ordered In0.25Al0.75As [No. 38] / GFN1-xTB (tight binding) / unit cell volume: 353.2 Å³ / number of atoms in the cell: 16 / volume per atom: 22.08 Å³
Ba3Sn2 [No. 96] / GGA-PBEsol / volume of the unit cell: 759.9 Å³ / number of atoms in the cell: 20
Mg3GaN [No. 221] / PET-OMAD-S (machine-learned potential) / unit-cell volume: 78.08 Å³ / number of atoms in the cell: 5
MgYAuIn [No. 216] / PET-OMat-S (machine-learned potential) / unit-cell volume: 357.9 Å³ / number of formula units Z: 4
Sc2TcOs [No. 225] / r2SCAN meta-GGA / unit cell volume: 266.2 Å³ / number of atoms in the cell: 16
Li2BaSe2 [No. 139] / r2SCAN meta-GGA / volume of the conventional unit cell: 230.4 Å³ / number of formula units Z: 2
CuMg15Si8O32 [No. 12] / r2SCAN0 / volume of the conventional unit cell: 1029 Å³ / number of atoms in the cell: 112 / volume per atom: 9.190 Å³
SrAuP [I-4m2] / DFT-LDA / unit cell volume (12 atoms): 266.2 Å³
YSc2In2N5 [No. 71] / SevenNet-0 (machine-learned potential) / unit-cell volume: 256.4 Å³ / number of atoms in the cell: 20
Pb2Fe4Cr2O11 [No. 146] / r2SCAN+U / cell volume V (hexagonal axes, Z = 3): 808.3 Å³
fluorite-type SiO2 [Fm-3m] / DFT-LDA / volume of the unit cell: 93.16 Å³ / number of atoms in the cell: 12
LaCoPO [No. 129] / r2SCAN meta-GGA / cell volume V: 130.8 Å³ / number of atoms in the cell: 8
Mn5Al [P4/mmm] / GGA-PBEsol / volume of the conventional unit cell: 65.67 Å³ / number of formula units Z: 1
K2Cu2TiSe4 [No. 21] / GGA-PBEsol / cell volume: 425.8 Å³ / number of formula units Z: 2
D019 YMg3 / r2SCAN meta-GGA / cell volume V: 200.5 Å³ / number of formula units Z: 2
BiLaO3 [R3c] / GGA-PBE / volume of the unit cell (hexagonal axes): 530.0 Å³ / number of formula units Z: 6
RbCaH2F [No. 123] / r2SCAN+rVV10 / unit-cell volume (5 atoms): 88.50 Å³ / volume per atom: 17.70 Å³
ZnCd5Se3Te3 [No. 6] / GGA-PBEsol / unit cell volume (12 atoms): 357.9 Å³ / volume per atom: 29.82 Å³
Mg8Nb7O24(PO4) [P1] / r2SCANh / unit cell volume (44 atoms): 549.6 Å³
SrMgPdSnGe [No. 20] / rev-vdW-DF2 / unit cell volume: 471.7 Å³ / number of formula units Z: 4
Cu2ZnTeO6 [No. 15] / r2SCAN meta-GGA / volume of the conventional unit cell (Z = 4): 501.2 Å³
MgGa2GeN4 [I-42m] / DFT-LDA / unit cell volume (16 atoms): 181.2 Å³ / volume per atom: 11.33 Å³
SrCo2N2 [I4/mcm] / WC / conventional cell volume (Z = 4): 291.3 Å³ / volume per atom: 14.56 Å³
Sc4InAl3N8 [No. 160] / HSE06 hybrid DFT / unit cell volume (hexagonal axes): 493.9 Å³ / number of atoms in the cell: 48 / volume per atom: 10.29 Å³
CrAu4 [No. 87] / r2SCAN meta-GGA / cell volume (Z = 2): 171.7 Å³ / volume per atom: 17.17 Å³
Ta2Mo3C2N3 [No. 187] / MACE-MPA-0 (machine-learned potential) / unit cell volume: 105.5 Å³ / number of atoms in the cell: 10
HfTiGe2O8 [No. 82] / WC / volume of the conventional unit cell: 237.9 Å³ / number of formula units Z: 2
Pd2AsP2Se [No. 18] / r2SCAN meta-GGA / volume of the unit cell (24 atoms): 444.5 Å³ / volume per atom: 18.52 Å³
ordered GaP0.5As0.5 [No. 8] / PET-MAD-S 1.6 (machine-learned potential) / volume of the unit cell (8 atoms): 171.9 Å³
RbCu2F7 [No. 15] / r2SCAN meta-GGA / unit cell volume: 566.0 Å³ / number of atoms in the cell: 40
Pt3In4 [No. 166] / r2SCAN meta-GGA / volume of the conventional unit cell (hexagonal axes, Z = 3): 442.7 Å³ / volume per atom: 21.08 Å³
Ga2In2N3As [No. 8] / HSE06 hybrid DFT / unit cell volume (Z = 2): 255.2 Å³